Within PBEsol+DMFT, the W-Pd-Ni compound WPdNi4 (space group F-43m) is found to have a γ of 13.806 mJ/(mol K²).
hafnium zirconium iron germanide (Hf2ZrFe4Ge4) (space group Immm) was studied in PBEsol+DMFT, where its γ equals 51.70 mJ/(mol K²).
Within PBEsol+DMFT, the V-Pd compound VPd (space group Pmma) (-0.75% uniaxial strain along [100]) is found to have a γ of 9.034 mJ/(mol K²).
Within PBEsol+DMFT, FeRuAlP (space group Pmm2) (1 + 1 superlattice) is found to have a γ of 13.236 mJ/(mol K²).
α-TiAu (+0.8% uniaxial strain along [001]) was studied in PBEsol+DMFT, where its γ equals 2.920 mJ/(mol K²).
lanthanum cobalt germanide (LaCoGe) (space group P4/nmm) (-0.75% biaxial strain in the (001) plane) was studied in PBEsol+DMFT, where its γ equals 12.618 mJ/(mol K²).
TiCo2Ge (space group Pm-3m) was studied in PBEsol+DMFT, where its γ equals 22.092 mJ/(mol K²).
the Hf-Co compound Hf2Co (space group I4/mcm) was studied in PBEsol+DMFT, where its γ equals 8.478 mJ/(mol K²).
Within PBEsol+DMFT, the Nb-Ni compound NbNi2 (space group Immm) (+3.6% shear strain between [001] and [100]) is found to have a γ of 6.654 mJ/(mol K²).
Within PBEsol+DMFT, the (11-20) facet of tantalum ruthenium germanide (TaRuGe) (space group P-6m2) (4.3 Å film) is found to have a γ of 7.839 mJ/(mol K²).
Within PBEsol+DMFT, the Co-Pt-Ni compound Co2PtNi (space group Pmmm) is found to have a γ of 77.44 mJ/(mol K²).
titanium zirconium molybdenum sulfide (Ti2ZrMoS8) (space group P2/m) (-1.5% uniaxial strain along [100]) was studied in PBEsol+DMFT, where its γ equals 17.84 mJ/(mol K²).
Within PBEsol+DMFT, LaRh2B2C (space group I4/mmm) is found to have a γ of 4.686 mJ/(mol K²).
the Ti-Rh-Co-Tl compound TiRhCoTl (space group F-43m) was studied in PBEsol+DMFT, where its γ equals 28.736 mJ/(mol K²).
Within PBEsol+DMFT, Zr3RhAl3Ge2 (space group P-62m) is found to have a γ of 15.210 mJ/(mol K²).
FeCoPd4Si10 (space group C2/m) was studied in PBEsol+DMFT, where its γ equals 23.60 mJ/(mol K²).